According to DFT (LDA), EuPd2Si2 in I4/mmm has a unit-cell volume (Z = 2) of 167.9 Å³ and a volume per atom of 16.79 Å³.
According to HSE12s, AgCa$_2$Sn in Fm$\bar{3}$m, #225 has a unit cell volume of 435.5 Å³ and a number of formula units Z of 4.
At the N12 level, GaIn$_4$PSb$_4$ in Imm2, #44 shows a unit cell volume of 628.1 Å³ and a number of atoms in the cell of 20.
At the DFT (r2SCAN) level, C$_4$Co$_4$LuY$_3$ in I$\bar{4}$2m, #121 shows a cell volume (24 atoms) of 358.2 Å³.
At the DFT (LDA) level, In2WO6 in P-31m shows a volume of the unit cell (9 atoms) of 104.5 Å³.
At the vdW-DF-C09 level, CaOSSr in I4$_1$md, #109 shows a volume of the unit cell (Z = 4) of 324.1 Å³.
According to WC, NbCo4Cu in F-43m has a conventional cell volume of 280.2 Å³, a number of atoms in the cell of 24 and a volume per atom of 11.68 Å³.
At the rev-vdW-DF2 level, F$_{12}$HfMgSb$_2$ in P3, #143 shows a unit cell volume of 253.6 Å³ and a number of formula units Z of 1.
At the DFT-PBEsol level, Co$_2$Fe$_2$Mn in Fmm2, #42 shows a unit cell volume of 217.0 Å³, a number of formula units Z of 4 and a volume per atom of 10.85 Å³.
According to DFT-PBE, rock-salt LaN has a unit cell volume of 149.5 Å³ and a number of formula units Z of 4.
According to DFT (r2SCAN), Mg$_2$O$_{15}$Ti$_7$ in P2$_1$/m, #11 has a conventional cell volume of 548.6 Å³, a number of formula units Z of 2 and a volume per atom of 11.43 Å³.
At the DFT-PBEsol level, AsAuCsK in Ama2, #40 shows a volume of the unit cell of 517.7 Å³ and a number of atoms in the cell of 16.
At the DFT (r2SCAN) level, MoSi in P2$_1$3, #198 shows a unit cell volume of 114.9 Å³ and a number of formula units Z of 4.
At the DFT-PBE level, HfK$_2$Te$_3$ in Cmc2$_1$, #36 shows a conventional cell volume (Z = 4) of 988.3 Å³.
According to DFT-PBEsol, Co$_4$Hf$_5$Pd in P4/mmm, #123 has a unit cell volume of 156.1 Å³ and a number of formula units Z of 1.
According to MS-PBEl, PbSrBiSbO6 in F-43m has a conventional cell volume of 623.7 Å³ and a number of formula units Z of 4.